DFT results

r2SCAN+rVV10 and r2SCAN run on ordered Hg0.25Zn0.75Te (Pmn2_1) finished: α_e = 0.278, stabilisation energy of the electron polaron = 5.1 meV, e⁻ polaron eff. mass = 0.094 m_0, hole Fröhlich coupling constant = 0.604, hole-polaron binding energy E_b = 11 meV, average energy of the polar longitudinal-optic modes = 18 meV
r2SCAN meta-GGA run on NbSnO4 (Cm) finished: α_e = 3.16, stabilisation energy of the electron polaron = 234 meV, hole Fröhlich coupling constant = 3.40, hole-polaron binding energy E_b = 254 meV, effective mass of the hole polaron = 5.4 m_0, average energy of the polar longitudinal-optic modes = 72 meV